rhombohedral NaLi₂MoF₆ (R-3) | HSE06 | volume of the unit cell (hexagonal axes) 365.3 Å³ | number of formula units Z 3
monoclinic Au₂HgSnS₃Te (Cm) | PET-MAD-S 1.6 (machine-learned potential) | volume of the unit cell 428.9 Å³ | number of atoms in the cell 16
orthorhombic Nb₃Ru₅Cu₄ (Pmmm) | HSE06 | volume of the unit cell (Z = 1) 165.1 Å³ | volume per atom 13.76 Å³
tetragonal LiH₄WNS₄ (I-4) | rVV10 | volume of the unit cell 372.7 Å³ | number of atoms in the cell 22